First-principles data

Formula	Symmetry	Functional	Result
MoSi6W2	Fmmm	SevenNet-0 (machine-learned potential)	conventional cell volume 492.5 Å³; number of formula units Z 4
Cd2HgS4Zn	Amm2	PBEsol	conventional cell volume (16 atoms) 374.2 Å³; volume per atom 23.39 Å³
As3Sc4Te3Y2	P-1	HSE06	conventional cell volume (12 atoms) 288.8 Å³
O3SrZr	Cm	vdW-DF2	conventional cell volume 483.7 Å³; number of atoms in the cell 30